DFT results

| Formula | Space group | System | Functional | Remark | Result |
|---|---|---|---|---|---|
| tetragonal scheelite bismuth vanadate | - | chlorine-on-oxygen substitution, at the allowed chemical potentials that minimize its formation energy | r²SCAN with HSE06 band edges | further charges may be stable | formation energy in the +1 charge state with the Fermi level at the valence band maximum -0.56 eV; formation energy in the 0 charge state with the Fermi level at the valence band maximum 1.67 eV |
| BaGa$_{2}$Si$_{2}$O$_{8}$ | C2/c | chromium-on-gallium substitution, at (0.13, 0.43, 0.89), Wyckoff 8f, defect E$_{form}$ minimized over allowed chemical potentials | r²SCAN with HSE06 band edges | - | formation energy in the +2 charge state with the Fermi level at the valence band maximum -2.93 eV; formation energy in the +1 charge state with the Fermi level at the valence band maximum -1.85 eV; formation energy in the 0 charge state with the Fermi level at the valence band maximum 1.47 eV; formation energy in the -1 charge state with the Fermi level at the valence band maximum 6.36 eV; formation energy in the -2 charge state with the Fermi level at the valence band maximum 12.08 eV |
| Fe$_{3}$Al$_{2}$Si$_{3}$ | P$\bar{1}$ | aluminum vacancy defect, Wyckoff 2i, x = 0.41, y = 0.67, z = 0.05, growth conditions giving the defect its lowest formation energy | r²SCAN with HSE06 band edges | - | formation energy in the 0 charge state with the Fermi level at the valence band maximum 3.03 eV; formation energy in the -1 charge state with the Fermi level at the valence band maximum 3.03 eV; formation energy in the -2 charge state with the Fermi level at the valence band maximum 3.05 eV; formation energy in the -3 charge state with the Fermi level at the valence band maximum 3.09 eV |
| Ba2MgGe2O7 | P-421m | O vacancy, site 4e at 0.36 0.86 0.73, in the growth that favours it most | r²SCAN with HSE06 band edges | further charges may be stable | formation energy in the +1 charge state with the Fermi level at the valence band maximum -1.68 eV; formation energy in the 0 charge state with the Fermi level at the valence band maximum 0.55 eV |
| bridgmanite (magnesium metasilicate) | - | silicon interstitial, at the allowed chemical potentials that minimize its formation energy | r²SCAN with HSE06 band edges | further charges may be stable | formation energy in the +4 charge state with the Fermi level at the valence band maximum -7.92 eV; formation energy in the +3 charge state with the Fermi level at the valence band maximum -4.55 eV; formation energy in the +2 charge state with the Fermi level at the valence band maximum -1.41 eV; formation energy in the +1 charge state with the Fermi level at the valence band maximum 5.05 eV; formation energy in the 0 charge state with the Fermi level at the valence band maximum 10.92 eV |
| BaSi$_{2}$P$_{2}$ | P4$_{2}$mc | silicon vacancy defect, 4e site at (0.17, 0.5, 0.61), most favorable growth conditions for the defect | r²SCAN with HSE06 band edges | further charges may be stable | formation energy in the +3 charge state with the Fermi level at the valence band maximum 2.58 eV; formation energy in the +2 charge state with the Fermi level at the valence band maximum 1.80 eV; formation energy in the +1 charge state with the Fermi level at the valence band maximum 1.94 eV; formation energy in the 0 charge state with the Fermi level at the valence band maximum 2.40 eV; formation energy in the -2 charge state with the Fermi level at the valence band maximum 4.75 eV |
| barium zirconate | R$\bar{3}$c | zirconium interstitial, at the allowed chemical potentials that minimize its formation energy | r²SCAN with HSE06 band edges | - | formation energy in the -2 charge state with the Fermi level at the valence band maximum 15.90 eV |
| CaB$_{2}$C$_{2}$ | I4/mcm | boron-on-carbon antisite defect, at the allowed chemical potentials that minimize its formation energy | r²SCAN with HSE06 band edges | further charges may be stable | formation energy in the +3 charge state with the Fermi level at the valence band maximum 2.73 eV; formation energy in the +2 charge state with the Fermi level at the valence band maximum 2.14 eV; formation energy in the +1 charge state with the Fermi level at the valence band maximum 2.22 eV; formation energy in the 0 charge state with the Fermi level at the valence band maximum 2.23 eV; formation energy in the -1 charge state with the Fermi level at the valence band maximum 2.94 eV |